Simulation summary

Task: estimate the DFT (r2SCAN) result for Ca₂LaSbN (space group P4/mmm).
Answer: imaginary part of the interband dielectric function at 3 eV 7.1 and imaginary part of the interband dielectric function at 5 eV 6.6

Q: What does r²SCAN+rVV10 give for I₃Cl (space group Cmc2₁)?
A: The energy spacing of the two uppermost valence bands is 0.39 eV.

Q: What does DFT (r2SCAN) give for NbS (space group P-6m2) (+1.5% uniaxial strain along [1-100], other dimensions held)?
A: The average DOS within approximately ±0.2 eV of the Fermi level is 0.616 states/eV per atom, the avg. Fermi velocity v_F is 5.639 10⁵ m/s, the total energy per atom referenced to zero strain is 3.295 meV per atom and the applied uniaxial stress (σ > 0 for tension) is 4.309 GPa.

Task: estimate the DFT (r2SCAN) result for La₂Rh₂Sn (space group C2/c).
Answer: formation energy from the elements -0.9 eV atom⁻¹

Task: estimate the DFT (r2SCAN) result for UMnAl₂ (space group Cmcm).
Answer: reflectivity (450 nm) 48 %, reflectivity (550 nm) 52 %, reflectivity (633 nm) 52 % and reflectivity (650 nm) 52 %

Task: estimate the DFT (r2SCAN) result for Sr₂PtGa₃Al₄ (space group P-4m2).
Answer: maximum ρλ over the transport axes 53.5 ×10⁻¹⁶ Ω m²

Task: estimate the DD-RSH-CAM result for Mg at the Al position in Ga₃AlN₄ (space group Cm) (remark: further charges may be stable).
Answer: (0/−) thermodynamic transition level above the valence band edge 0.77 eV and (0/−) thermodynamic transition level below the conduction band edge 3.50 eV

Q: What does HSE06+D3 give for a sheet of PtSe2Br2 (space group C2/m) (1 layer)?
A: The cleavage energy E_cl is 0.2 J m-2.

Q: What does DFT (r2SCAN) give for the (0 0 1) surface plane of Mg₃ZnO₄ (space group Pmmm) (terminated by a half-occupied layer of ZnO, with MgO beneath)?
A: The unoccupied surface-state position below the conduction band edge is 0.84 eV and the scalar surface stress ½ Tr f (positive if tensile) is 1.5 N/m.

Task: estimate the r²SCAN+rVV10 with HSE06 band edges result for Sb at the Ge position in cristobalite-like GeSe₂ (space group I-42d).
Answer: ZPL energy for electron capture by the 0 charge state 1.27 eV, reorganization energy for electron capture by the q = 0 defect 0.44 eV, avg. phonon energy (e⁻ capture at q = 0) 20 meV, lower-bound Huang-Rhys factor for capture of an electron by the defect with charge 0 21.9, classical NMP barrier (e⁻ capture, initial charge state 0) 0.40 eV and free-to-bound emission peak (radiative electron capture, initial q = 0) 0.83 eV

Q: What does r²SCAN+rVV10 shifted to the HSE06 gap give for C₉H₁₉AlN₂ (space group Pmmn)?
A: The energy at which direct absorption first reaches 1 per micrometre is 3.28 eV, the computed offset of the absorption onset above the band gap is 0.03 eV, the energy at which direct absorption first reaches 10 per micrometre is 3.32 eV, the α_direct at λ = 589 nm is 0.00 per μm and the photovoltaic efficiency limit of a 0.5 μm film from direct optical transitions is 2.4 %.

Task: estimate the hybrid DFT (HSE06) result for the (11-20) surface plane of CaPdSeO₆ (space group P312) (5.0 Å thick film).
Answer: computed minimum direct energy gap 2.407 eV

Task: estimate the r²SCAN+rVV10 shifted to the HSE06 gap result for TlCeS2 (space group R-3m).
Answer: RI at 589 nm (polarization ⊥ c) 2.37 and n_c(589 nm) 2.36

Q: What does DFT (r2SCAN) give for CaRu2Ga3 (space group P6/mmm)?
A: The imaginary part of the interband dielectric function at 0.5 eV is 60, the imaginary part of the interband dielectric function at 0.75 eV is 29, the imaginary part of the interband dielectric function at 1 eV is 29, the imaginary part of the interband dielectric function at 1.25 eV is 18, the imaginary part of the interband dielectric function at 1.5 eV is 12 and the imaginary part of the interband dielectric function at 2 eV is 11.

Q: What does DFT (r2SCAN) give for Sc 2p core electrons in ScMgPdGa (space group F-43m) (reference: scandium, in space group 194)?
A: The core-level binding energy referenced to the Fermi level is 398.61 eV, the chemical shift of the core level is 0.31 eV, the initial-state contribution to the core-level shift is 0.14 eV and the final-state screening contribution to the chemical shift is 0.16 eV.

Q: What does r²SCAN+rVV10 give for Y4PtPTe2 (space group P2/m)?
A: The intraband plasma frequency is 2.64 eV, the rms band velocity at the Fermi level is 3.53 ×10⁵ m/s, the ρ_0λ product is 26.5 ×10⁻¹⁶ Ω m², the lowest free-carrier plasma energy is 2.22 eV, the highest plasma frequency ω_p in any direction is 2.91 eV and the figure of merit ρλ along the optimal transport axis is 22.1 ×10⁻¹⁶ Ω m².

Q: What does DFT (r2SCAN) give for a neutral P-on-Ga antisite (site 1 of 5) in Ga5AlN2P4 (space group Cm) (36-atom cell, from the pure elements) (remark: doubtful: the cell's symmetry or starting geometry may have kept it from a lower structure)?
A: The E_f is 2.9 eV.

Task: estimate the hybrid DFT (HSE06) result for a H interstitial defect in amorphous O-La-Hf (18.2 at.% La and 18.2 at.% Hf, balance O) (remark: this method missed its lab check; a learned potential made the glass).
Answer: std. dev. over sites, vertical level vs. VBM, -1 → 0 0.17 eV

Q: What does hybrid DFT (HSE06) give for pyrochlore Y₂Hf₂O₇ (space group Fd-3m)?
A: The net magnetic moment μ is 0.0 μB/atom.

Task: estimate the DFT (r2SCAN) result for Se at the S position in gamma-CaSO₄ (space group P6₄22) (1 out of 6).
Answer: ΔE_sub 3.6 eV

Q: What does DFT (r2SCAN) give for Rh₂Zn₁₃ (space group P-1)?
A: The Zn–Zn nearest-neighbor distance is 2.49 Å and the shortest Rh–Zn distance is 2.55 Å.

Q: What does DFT (r2SCAN) give for the (1 2 0) surface plane of Li₂CdGeO₄ (space group Pmn2₁)?
A: The surface energy per unit area is 0.7 J m-2.

Task: estimate the DFT (r2SCAN) result for CrZn₂Al (space group P4/mmm).
Answer: small-sphere absorption in water over the 400–700 nm range 12 μm²/μm³ and small-sphere absorption in water over the 700–1350 nm range 5.3 μm²/μm³

Q: What does DFT (r2SCAN) give for Cu₅P (space group Cmmm)?
A: The incompressibility is 155 GPa.